First-principles data

[r2SCAN+rVV10 with HSE06 band edges] Cmcm TiSi2(001) on P4/nbm BaAl2Te4(100) (remark: this method failed a lab check: a barrier's change between two metals on one substrate): n-SBH = 0.407 eV, p-SBH = 1.60 eV
[r2SCAN with HSE06 band edges] scandium monosilicide in contact with silicon(110): n-SBH = 0.430 eV, p-SBH = 0.689 eV
[r2SCAN+rVV10 with HSE06 band edges] platinum(100) contact to single-layer WSi2N4 (remark: this method failed a lab check: a barrier's change between two contacts, against spectra): n-SBH = 1.88 eV, p-SBH = 0.814 eV
[r2SCAN+rVV10 with HSE06 band edges] niobium nitride (100) contact to single-layer gallium selenide (remark: this method failed a lab check: a barrier's change between two contacts, against spectra): n-SBH = 0.320 eV, p-SBH = 2.67 eV
[r2SCAN with HSE06 band edges] TaPd3 in contact with boron arsenide (001) (remark: this method failed its lab check): n-SBH = 1.49 eV, p-SBH = 0.27 eV
[r2SCAN with HSE06 band edges] ZrIr2 in contact with diamond(110) (remark: this method failed its lab check): n-SBH = 4.18 eV, p-SBH = 1.11 eV
[r2SCAN+rVV10 with HSE06 band edges] tantalum hemicarbide (0001) (P-3m1)/zinc oxide (10-10) (P63mc) Schottky contact (remark: this method failed a lab check: a barrier's change between two metals on one substrate): n-SBH = -0.06 eV, p-SBH = 2.58 eV
[DFT (r2SCAN)] Bi_Ge or Bi_Si substitutional defect at the NiSi0.5Ge0.5(010)/Si0.5Ge0.5(001) interface, 1.62×10¹⁴ atoms/cm² (remark: an idealized interface; this method failed its lab check): electron barrier height = 0.38 eV, ΦBp = 0.22 eV
[r2SCAN+rVV10 with HSE06 band edges] bismuth(0001)/lanthanum indate (100) (orthorhombic perovskite type) interface: n-SBH = 1.69 eV
[r2SCAN with HSE06 band edges] Ni3Sb in contact with zinc oxide (000-1) (remark: this method failed its lab check): n-SBH = 0.51 eV, p-SBH = 1.99 eV
[r2SCAN+rVV10 with HSE06 band edges] tantalum dioxide (101) (P42/mnm)/xenon(111) (Fm-3m) Schottky contact (remark: this method failed a lab check: a barrier's change between two metals on one substrate): n-SBH = 1.85 eV, p-SBH = 5.12 eV
[r2SCAN with HSE06 band edges] TiZn2 on AlN(000-1) (remark: this method failed its lab check): n-SBH = 2.09 eV, p-SBH = 3.52 eV
[r2SCAN with HSE06 band edges] YAu in contact with Ga2AsP(110) (remark: this method failed its lab check): n-SBH = 0.96 eV, p-SBH = 0.85 eV
[r2SCAN with HSE06 band edges] strontium monosilicide in contact with zinc sulfide (110) (remark: this method failed its lab check): n-SBH = 0.96 eV, p-SBH = 2.40 eV
[r2SCAN with HSE06 band edges] Lu3Si5 on Si(001), with segregated In (remark: this method failed its lab check): n-SBH = 0.08 eV, p-SBH = 1.04 eV
[r2SCAN with HSE06 band edges] BaSi6 in contact with Ga2AsP(001) (remark: this method failed its lab check): n-SBH = 1.42 eV, p-SBH = 0.39 eV